With r2SCAN, we obtain for tetragonal TiNi5Si (titanium nickel silicide) (space group P4/mmm, No. 123) a stiffness matrix element C11 of 290 GPa, a stiffness matrix element C12 of 157 GPa, a stiffness matrix element C13 of 157 GPa, a stiffness matrix element C33 of 287 GPa, a stiffness matrix element C44 of 108 GPa and a stiffness matrix element C66 of 104 GPa.
Calculations on RhPdSn2 (space group Pmc21) with r2SCAN yield a stiffness matrix element C44 of 71.0 GPa, a stiffness matrix element C55 of 90.4 GPa and a stiffness matrix element C66 of 47.7 GPa.
Calculations on orthorhombic K2ZrH6 (potassium zirconium hydride) (space group Ama2, No. 40) with r2SCAN yield a stiffness matrix element C11 of 103 GPa, a stiffness matrix element C12 of 20.0 GPa, a stiffness matrix element C13 of 13.7 GPa, a stiffness matrix element C22 of 55.9 GPa, a stiffness matrix element C23 of 19.2 GPa and a stiffness matrix element C33 of 60.8 GPa.
With r2SCAN, we obtain for rhombohedral RbScO2 (rubidium scandium oxide) (space group R-3m, No. 166) a stiffness matrix element C11 of 227 GPa, a stiffness matrix element C12 of 66.1 GPa, a stiffness matrix element C13 of 39.0 GPa, a stiffness matrix element C33 of 218 GPa, a stiffness matrix element C44 of 44.5 GPa and a stiffness matrix element C14 of 7.9 GPa.
Calculations on Fe3OF5 (space group Cmmm) with r2SCAN+U yield a stiffness matrix element C44 of 24.1 GPa, a stiffness matrix element C55 of 49.0 GPa and a stiffness matrix element C66 of 18.4 GPa.
Calculations on trigonal SrAgRhF6 (strontium silver rhodium fluoride) (space group P312, No. 149) with r2SCAN yield a stiffness matrix element C11 of 90.1 GPa, a stiffness matrix element C12 of 68.3 GPa, a stiffness matrix element C13 of 51.4 GPa, a stiffness matrix element C33 of 56.2 GPa, a stiffness matrix element C44 of 26.9 GPa and a stiffness matrix element C15 of 2.9 GPa.
With r2SCAN, we obtain for cubic ZrP (zirconium monophosphide) (space group Fm-3m, No. 225) a stiffness matrix element C11 of 344 GPa, a stiffness matrix element C12 of 41.4 GPa and a stiffness matrix element C44 of 55.3 GPa.
Calculations on Au6Ge2Sb (space group C2/m) with r2SCAN yield a stiffness matrix element C46 of 8.5 GPa.
With r2SCAN+U+rVV10, we obtain for TiGeO3 (space group R-3) a stiffness matrix element C11 of 217 GPa, a stiffness matrix element C12 of 64.7 GPa, a stiffness matrix element C13 of 11.6 GPa, a stiffness matrix element C33 of 29.4 GPa, a stiffness matrix element C44 of 7.9 GPa and a stiffness matrix element C14 of 0.6 GPa.
With r2SCAN, we obtain for orthorhombic intermetallic Hf3Al5 (space group Pmmm, No. 47) a stiffness matrix element C11 of 198 GPa, a stiffness matrix element C12 of 74.5 GPa, a stiffness matrix element C13 of 79.4 GPa, a stiffness matrix element C22 of 195 GPa, a stiffness matrix element C23 of 58.6 GPa and a stiffness matrix element C33 of 207 GPa.
With r2SCAN, we obtain for EuGaSn (space group P63/mmc) a stiffness matrix element C11 of 102 GPa, a stiffness matrix element C12 of 29.5 GPa, a stiffness matrix element C13 of 30.8 GPa, a stiffness matrix element C33 of 52.6 GPa and a stiffness matrix element C44 of 40.2 GPa.
With r2SCAN, we obtain for Ta5Ga2As (space group Fmmm) a stiffness matrix element C44 of 122 GPa, a stiffness matrix element C55 of 67.3 GPa and a stiffness matrix element C66 of 64.8 GPa.